We ran DFT (r2SCAN) on Sc8Co2Sn (space group C2/m, monoclinic) and found that its unit cell volume is 472.1 Å³ and its number of atoms in the cell is 22.

We ran DFT-PBEsol on MoFe2GaN (space group P4/mmm, tetragonal) and found that its conventional cell volume (Z = 1) is 57.44 Å³.

We ran DFT (r2SCAN) on Ca4LaRu (space group C2/c, monoclinic) and found that its conventional cell volume (24 atoms) is 891.1 Å³.

We ran EAM (force field) on MgNi2Al (space group P63/mmc) and found that its unit cell volume (Z = 2) is 130.5 Å³ and its volume per atom is 16.32 Å³.